Calculated properties

CsBiGeS4 [P21/c]
functional: AM05
unit-cell volume (28 atoms): 818.4 Å³

calcite-type TiBO3 [R-3c]
functional: CHGNet 0.3.0 (machine-learned potential)
unit-cell volume (hexagonal axes, Z = 6): 287.8 Å³

orthorhombic TaW2O8 [Cmmm]
functional: PBE
unit-cell volume (22 atoms): 261.6 Å³
volume per atom: 11.89 Å³

cubic Rb2AgYCl6 [Fm-3m]
functional: PBEsol
unit-cell volume (Z = 4): 1157 Å³
volume per atom: 28.92 Å³

monoclinic TiWO3 [C2/m]
functional: r2SCAN
unit-cell volume: 211.6 Å³
number of formula units Z: 4
volume per atom: 10.58 Å³

monoclinic InAl4SbP4 [Cm]
functional: r2SCAN+SOC
unit-cell volume: 461.5 Å³
number of formula units Z: 2

rhombohedral LiVSe2 [R-3m]
functional: PET-OMat-S (machine-learned potential)
unit-cell volume (hexagonal axes): 223.6 Å³
number of formula units Z: 3

tetragonal InSb2O4Br [P4/mmm]
functional: r2SCAN
unit-cell volume: 126.4 Å³
number of atoms in the cell: 8

BaSr2Cu4 [Immm]
functional: HSE06
unit-cell volume (Z = 2): 391.9 Å³

rhombohedral Ti4B4CO [R3m]
functional: r2SCAN
unit-cell volume (hexagonal axes, 30 atoms): 273.0 Å³

TbYNi4 [F-43m]
functional: PBEsol
unit-cell volume: 350.4 Å³
number of formula units Z: 4

orthorhombic MnFe2Co [Pmmm]
functional: LDA
unit-cell volume: 42.45 Å³
number of atoms in the cell: 4